HSE06 gives Pb3Ge5 (No. 38) a lowest optical-branch frequency at the BZ center (negative for an imaginary mode) of 26.70 1/cm.
GFN1-xTB (tight binding) predicts that NbV3C4 (No. 221) has a polycrystalline P-wave velocity of 7.481 km/s, a polycrystalline transverse sound velocity of 4.056 km/s and an elastic Debye temperature θ_D of 652.4 K.
r²SCAN gives Mn3FeGe3 (C2/m) a mean atomic volume of 15 Å3/atom.
r²SCAN predicts that Mn2CoGe (No. 44) has an enthalpy of formation of -0.1 eV per atom.
r2SCAN+U gives Ba7Fe5Ge2O20 (No. 166) an electric field gradient V_zz at Ge of -8.19 ×10²¹ V/m², a (V_xx − V_yy)/V_zz at the Ge site of 0.00, an abs(C_Q) for Ge of 38.8 MHz and a highest NQR transition frequency for Ge of 6.47 MHz.
r²SCAN predicts that TbRu2P2 (No. 139) (remark: 4f moments left out) has a net magnetic moment μ of 0.0 μ_B/atom.
r²SCAN predicts that AgCr2Se4 (No. 227) (at 600 K) has a frequency at which the normalised accumulated lattice thermal conductivity reaches 50% of 33 1/cm and a frequency at which the normalised accumulated lattice thermal conductivity reaches 90% of 104 1/cm.
PBEsol predicts that cubic Na3SbSe4 (No. 217) (remark: without LO-TO splitting) has a maximum zone-center phonon frequency (no LO-TO splitting) of 248 1/cm.
r²SCAN predicts that LaRh6Sn4 (P-6m2) has a bulk modulus of 157 GPa.
r2SCAN+rVV10 shifted to the HSE06 gap predicts that Fr2LiEuCl6 (No. 225) has a static refractive index n(0) of 1.76, an ε_∞ of 3.11, an index of refraction at 589 nm of 1.86, a direct-transition absorption onset at α = 1 × 10⁴ cm⁻¹ of 2.38 eV, a computed blueshift of the absorption onset from the bandgap of 0.08 eV and a direct-transition absorption onset at α = 10 × 10⁴ cm⁻¹ of 2.60 eV.
r²SCAN gives AlGaNb2O8 (Cm) (remark: doubtful) a m_h* (harmonic average over directions) of 2.610 m_e.
HSE06 gives the (10-10) surface of Ba2Mg6Sn3 (P-62m) (22.7 Å film) a computed band gap E_g of 0.0 eV.